r²SCAN run on Ti4AuSiN2 (space group P-6m2) finished: plasma frequency = 3.34 eV, rms Fermi velocity = 3.72 ×10⁵ m/s, resistivity times mean free path = 18.2 ×10⁻¹⁶ Ω m², lowest plasma frequency = 1.76 eV, highest plasma frequency = 3.89 eV, resistivity times mean free path along best axis = 13.5 ×10⁻¹⁶ Ω m²
r²SCAN run on Sr₃GeO₅ (space group P4/ncc), at T = 600 K finished: cubic forces at classical thermal displacements percent of harmonic = 23, four phonon percent of heat carrying phonons scattering = 24, tunnelling percent of conductivity = 48
PBEsol+U run on fluorite neptunium(IV) oxide, (110) slab, 5.6-Å-thick slab finished: largest spin moment on one atom = 3.139 μB
r2SCAN+rVV10 run on Na3Ba2EuBiSb2 (space group Amm2) finished: mean Bader basin volume (Na) = 10.9 Å³, mean Bader basin volume (Ba) = 31.8 Å³, mean Bader basin volume (Eu) = 26.2 Å³, mean Bader basin volume (Bi) = 66.2 Å³, mean Bader basin volume (Sb) = 57.4 Å³